Simulation summary

[r2SCAN+U] Cl4LiU in I4_1/a, No. 88: convex hull distance ΔE_hull = 16 meV per atom, density = 4.38 g/cm3
[r2SCAN] Bi2IrO8Y in Cmmm, No. 65 (remark: has imaginary modes; without LO-TO splitting): maximum zone-center phonon frequency (no LO-TO splitting) = 611 cm⁻¹
[r2SCAN] modderite (AsCo), (011) slab, As-terminated, with Co beneath: sphere-integrated magnetic moment of the topmost cobalt atoms = 0.05 Bohr magnetons
[PET-OMat-S (machine-learned potential)] Hf4GeC2S in P-6m2: formation enthalpy = -1.1 eV atom⁻¹
[r2SCAN+U] AgLaMn2O9Sr3 in Cc, No. 9 (remark: the magnetic order is undecided): maximum local magnetic moment = 2.88 Bohr magnetons, μ_0M_s = 0.19 T, abs((N_↑ − N_↓)/(N_↑ + N_↓)) at EF = 39 %, energy advantage of parallel spin alignment over the best alternative arrangement = -6 meV per magnetic atom
[r2SCAN] HfMg2Pt in F-43m, No. 216: convex hull distance ΔE_hull = 71 meV per atom, cohesive energy per atom = 4.44 eV atom⁻¹, density = 9.90 g/cm3, energy of formation including the spin-orbit interaction = -0.574 eV atom⁻¹
[r2SCAN+rVV10 shifted to the HSE06 gap] Br9Nb2Rb5S4 in Immm, No. 71: zero-frequency electronic refractive index = 2.00, high-frequency relative permittivity = 4.02, refractive index at 589 nm = 2.09, Δn (long-wavelength limit) = 0.090, Δn at 589 nm = 0.130, photon energy at which the direct absorption coefficient reaches 1 μm⁻¹ = 3.26 eV
[a dielectric-dependent hybrid + SOC] PbSnO3/Sr0.5Ba0.5HfO3 heterojunction, strained to LaInO3 (001): valence band lineup (PbSnO3 measured from Sr0.5Ba0.5HfO3) = 0.744 eV, theoretical Eg(PbSnO3) = 2.99 eV, theoretical Eg(Ba0.5Sr0.5HfO3) = 6.00 eV